First-principles data

1. Al₆Cu₆Ti (space group #71): DFT (r2SCAN) G 84.8 GPa, Young's modulus E 210 GPa, transverse contraction ratio 0.24, crystal density 5.58 g cm⁻³, inverse volume compressibility 135 GPa, universal anisotropy 0.11